Computed values

Crystal, Symmetry, Method, Computed min. direct gap [eV]
LuOF, "R-3m, rhombohedral", HSE06 hybrid DFT, 7.01